DFT results

When the Ag-Au-Al compound AgAu3Al2 (Amm2) is calculated with GAM (remark: doubtful: it relaxed to a cell whose proportions differ from the given one's by over 8%), the volume of the conventional unit cell (Z = 2) is 205.1 Å³. When the Ru-Nb-Sn compound Ru2NbSn (Fm-3m) is calculated with GGA-PBEsol, the volume of the conventional unit cell (Z = 4) is 252.2 Å³ and the volume per atom is 15.76 Å³. We ran PET-OMAD-S (machine-learned potential) on Hf4TeSe3 (C2) and found that its volume of the unit cell is 318.8 Å³ and its number of atoms in the cell is 16. We ran HSE06+D3 on C28H2O2N28S12 (P-1) and found that its unit cell volume (Z = 1) is 972.0 Å³ and its volume per atom is 13.50 Å³.